compound & symmetry & functional & rigidity modulus [GPa] & modulus of elasticity in tension [GPa] \\
\hline
SrSn$_{3}$ & R$\bar{3}$m, #166 & DFT (r2SCAN) & 14 & 36 \\
CsRh$_{4}$Ge$_{3}$ & R$\bar{3}$m, #166 & r2SCAN+rVV10 & 22 & 60 \\